First-principles data

Task: estimate the r2SCAN result for Cr3Na3SiS8 in R-3m, No. 166.
Answer: electron effective mass for density of states calculations 1.0 m_e, effective density of states in the conduction band at 300 K 2.6e+19 per cm³, gap to the next-higher conduction band in the same spin channel 0.37 eV, hole effective mass 2.6 m_e, effective hole mass for density of states calculations 4.0 m_e and Nv at 300 K 2e+20 per cm³

Task: estimate the r2SCAN+rVV10 with HSE06 band edges result for P63mc PbI2(0001) [4H polytype] on R-3m RbLuS2(10-14), fit 2.
Answer: valence band lineup (film measured from the substrate) -1.32 eV and conduction band lineup (film measured from the substrate) -2.35 eV

Task: estimate the r2SCAN result for Rh2ScSi in I4/mmm, No. 139.
Answer: resistivity × MFP, worst axis 62.1 ×10⁻¹⁶ Ω m²

Task: estimate the r2SCAN+U+rVV10 result for VSn2NaCl8 in P2/m, No. 10.
Answer: average Bader charge of Na 0.88 e, average Bader charge of Sn 1.35 e, average Bader charge of V 1.78 e and average Bader charge of Cl -0.67 e

Task: estimate the r2SCAN result for Tl3PO4 (thallous phosphate) in P63, No. 173 (at T = 300 K).
Answer: median group velocity vg of the heat carriers in the most thermally resistive direction 0.83 km s⁻¹

Q: What does r2SCAN give for Ru2HfY in P4/mmm, No. 123?
A: The rigidity modulus is 75 GPa and the Young modulus is 194 GPa.

Q: What does PBEsol give for zinc-blende AlP in F-43m?
A: The mass density is 2.35 g/cm³.
In the lab, AlP (F-43m) shows a density of 2.4 g/cm³ (cubic, 300 K).

Q: What does r2SCAN+rVV10 give for C15H9NO3 in P21?
A: The dNN(C–H) is 1.08 angstrom, the dNN(C–C) is 1.21 angstrom, the dNN(O–N) is 1.22 angstrom and the dNN(C–O) is 1.23 angstrom.

Task: estimate the r2SCAN result for HfAt2O7 in Cmcm, No. 63.
Answer: computed E_gap 3.30 eV

Q: What does r2SCAN+rVV10 with HSE06 band edges give for Fm-3m Mg2Ge(111) on Pnma Sb2Se3(100)?
A: The valence band lineup (film measured from the substrate) is 1.10 eV and the conduction band lineup (film measured from the substrate) is 0.180 eV.

Task: estimate the PBEsol result for Fe3HoB2 in P6/mmm, No. 191 (remark: doubtful).
Answer: electronic density of states near the Fermi level (within about 0.2 eV) 1.427 states/eV per atom

Task: estimate the r2SCAN+U result for RuGaMnO6 in P42nm, No. 102.
Answer: rigidity modulus 101 GPa, Young modulus 264 GPa, ν 0.31, mass density 5.96 g/cm³, bulk modulus (K) 229 GPa and universal anisotropy factor AU 3.2